First-principles data

monoclinic KPuGeSe4 [P21] / r2SCAN+rVV10 / VBM offset between the two spin channels 0.66 eV / fully spin-polarised energy range at the bottom of the conduction band 0.69 eV
CdPuF5 [C2/c] / r2SCAN meta-GGA / m*_DOS (electrons) 14 m₀ / effective density of states in the conduction band at 300 K 1.3e+21 cm^-3 / energy offset of the next same-spin conduction band 0.00 eV / absolute energy difference between the majority- and minority-spin conduction band edges 0.25 eV / m*_DOS,h 28 m₀ / valence-band effective DOS at 300 K 3.7e+21 cm^-3
orthorhombic Y2NiAg intermetallic [Amm2] / r2SCAN meta-GGA / main component V_zz of the EFG tensor at Ni -2.72 ×10²¹ V/m² / asymmetry parameter of the electric field gradient at Ni 0.31 / absolute value of the nuclear quadrupole coupling constant of nickel 10.7 MHz / highest-frequency Ni NQR line 5.42 MHz / main component V_zz of the EFG tensor at Ag -10.2 ×10²¹ V/m² / asymmetry parameter of the electric field gradient at Ag 0.29
orthorhombic titanium indium nitride Ti3InN [Cmcm] / r2SCAN meta-GGA / ρλ product along the least favorable axis 27.2 ×10⁻¹⁶ Ω m²
tetragonal magnesium aluminum telluride MgAl2Te4 [I-42m] / r2SCAN meta-GGA / powder SHG coefficient 16.4 pm/V / d_max for E(2ω) ∥ E(ω) 22.5 pm/V / nonlinear optical Miller delta δ_M 0.105 pm/V
tetragonal barium strontium tungsten oxide BaSrW2O8 [I-4] / r2SCAN meta-GGA (remark: doubtful) / CBM effective mass 1.99 m₀
tetragonal Sr2ScPd4Ga3 intermetallic [P-4m2] / r2SCAN meta-GGA / K_0 80 GPa
m-ZrO2, defect pair of a Cl-for-O substitution and a Ca-for-Zr substitution (ClO–CaZr) / HSE06 hybrid DFT (remark: the host may rearrange around Ca_Zr(0)) / binding energy of the complex (energy released on pairing) for neutral pair from neutral constituents 4.21 eV
cubic tungsten nickel carbide W6Ni6C [Fd-3m] / r2SCAN meta-GGA / ω_p 2.3 eV / rms electron speed at E_F 0.17 ×10⁶ m/s / DOS at E_F summed over both spin channels 0.79 per eV per atom / λ 0.34 / λ_tr 0.35 / median phonon energy weighted by α_tr²F(ω)/ω 18 meV
rhombohedral KAg2AsBr6 [R3] / r2SCAN+rVV10 / electron eff. mass (ab plane) 0.74 m₀ / electron m* (∥ c) 1.8 m₀
melt-quenched amorphous Se0.53Ge0.3S0.17 / r2SCAN with HSE06's shift (remark: a learned potential made the glass) / refractive index at a wavelength of 1550 nm 2.393
AgPd3S4 [P42/m] / r2SCAN meta-GGA / interband part of Im ε(ω) at a photon energy of 0.5 eV 11 / interband part of Im ε(ω) at a photon energy of 0.75 eV 16 / interband part of Im ε(ω) at a photon energy of 1 eV 13 / interband part of Im ε(ω) at a photon energy of 1.25 eV 11 / interband part of Im ε(ω) at a photon energy of 1.5 eV 11 / interband part of Im ε(ω) at a photon energy of 2 eV 13
orthorhombic barium germanide Ba2Ge [Pnma], Na-for-Ba substitution (NaBa), Wyckoff position 4c at (0.15, 0.25, 0.58), growth conditions giving the defect its lowest formation energy / r2SCAN with HSE06 band edges / formation energy ΔE_f with the Fermi level at the center of the bandgap 0.27 eV
orthorhombic YNiGa3Al intermetallic [Cmcm] / r2SCAN meta-GGA / mean Y Bader volume 15.5 Å3 / mean Ni Bader volume 16.7 Å3 / mean Ga Bader volume 18.3 Å3 / mean Al Bader volume 13.4 Å3
tetragonal scandium magnesium germanide Sc2MgGe2 [P4/mbm] / r2SCAN meta-GGA / critical temperature T_c (Coulomb pseudopotential μ* = 0.10) 0.00 K / critical temperature T_c (Coulomb pseudopotential μ* = 0.16) 0.00 K
KBC [P63/mmc] / r2SCAN meta-GGA / harmonic mean of the directional hole effective masses 0.530 m₀
C19H13ClO2 [P21] / r2SCAN+rVV10 / number of 2p electrons per carbon atom in filled states 2.8 / DOS-weighted average of E − E_VBM over occupied C 2p states -4.74 eV / number of 1s electrons per hydrogen atom in filled states 0.7 / DOS-weighted average of E − E_VBM over occupied H 1s states -5.74 eV / number of 2p electrons per oxygen atom in filled states 4.5 / DOS-weighted average of E − E_VBM over occupied O 2p states -3.38 eV
trigonal thallium manganese vanadium fluoride Tl3MnV2F9 [P-3m1] / r2SCAN+U / magnetic moment on the manganese atom 4.27 Bohr magnetons
orthorhombic Mn2O3F [Cmcm] / r2SCAN+U / magnetisation μ_0M 1.36 T
tetragonal VRhPtZn intermetallic [P4mm] / r2SCAN meta-GGA / small-sphere absorption in water over the 400–700 nm range 11 μm²/μm³ / small-sphere absorption in water over the 700–1350 nm range 3.5 μm²/μm³
orthorhombic Zr2Al3 intermetallic [Fdd2], W-for-Zr substitution (WZr), 1/12 substitution / DFT-LDA / average DOS within approximately ±0.4 eV of the Fermi level 0.495 states/eV per atom
orthorhombic potassium hafnium sulfide K2HfS3 [Cmcm] / r2SCAN+rVV10 shifted to the HSE06 gap / calculated E_onset − E_g 0.10 eV / threshold energy for direct absorption of 10 per micrometer 3.09 eV / direct contribution to the absorption coefficient at 589 nm 0.00 per μm / theoretical maximum power conversion efficiency of a 0.5 μm thick solar cell from direct absorption 7.3 %
orthorhombic CaLa2Ag intermetallic [Immm] / r2SCAN meta-GGA / small-sphere absorption in water over the 400–700 nm range 23 μm²/μm³ / small-sphere absorption in water over the 700–1350 nm range 4.3 μm²/μm³
bixbyite In2O3, defect pair of interstitial F and a Sn-for-In substitution (F_i–Sn_In) / HSE06 hybrid DFT (remark: Sn_In–F_i(+1) is lower with its parts further apart; F_i can rearrange into a lower defect) / binding energy of the complex (energy released on pairing) for Sn_In⁺ + F_i⁰ ⇌ (Sn_In–F_i)⁺ -0.13 eV
tetragonal YScMgZn intermetallic [P4mm] / r2SCAN meta-GGA / main component V_zz of the EFG tensor at Mg -0.21 ×10²¹ V/m² / asymmetry parameter of the electric field gradient at Mg 0.00 / absolute value of the nuclear quadrupole coupling constant of magnesium 1.03 MHz / highest-frequency Mg NQR line 0.309 MHz / main component V_zz of the EFG tensor at Zn -0.63 ×10²¹ V/m² / asymmetry parameter of the electric field gradient at Zn 0.00
Cs2Ag2ZrS4 [P42/mcm] / r2SCAN+rVV10 / energy above the hull (EAH) 1 meV atom⁻¹ / cohesive energy per atom 4.14 eV/atom / crystal density 4.54 g/cc
BaZnTiSe4 [P4/nbm], (100) surface, 4.1 Å film / r2SCAN meta-GGA / valence band maximum below the vacuum level 5.74 eV
monoclinic YbPuGe2O7 [C2] / HSE06 hybrid DFT / calculated band gap 1.79 eV
tetragonal niobium gallium germanide Nb5GaGe2 [I4/mcm] / r2SCAN meta-GGA / small-sphere absorption in water over the 400–700 nm range 12 μm²/μm³ / small-sphere absorption in water over the 700–1350 nm range 4.4 μm²/μm³
monoclinic barium magnesium antimonide Ba3Mg2Sb4 [C2/m] / HSE06+SOC / S (undoped, 300 K) -18 μV K⁻¹ / S (undoped, 600 K) -18 μV K⁻¹ / S (undoped, 900 K) -24 μV K⁻¹
tetragonal yttrium titanium ruthenium silicide YTiRuSi2 [I-4m2], (112) face, top layer Si, then YTiRu / r2SCAN meta-GGA / Si surface-atom displacement along the outward normal, referenced to the slab center -0.04 Å
AgIn2PSe2 [I-4m2], carriers: holes / HSE06 hybrid DFT / HSE06 hole effective mass along the lightest direction 0.52 m₀ / m_h* in the heaviest direction (HSE06) 0.86 m₀ / assured valence-band density of states effective mass at the HSE06 level 0.55 m₀ / HSE06 hole complexity factor 0.9 / assured p-type complexity factor at the HSE06 level 0.9 / smallest HSE06 direct gap between the top two valence bands near the band edge 0.08 eV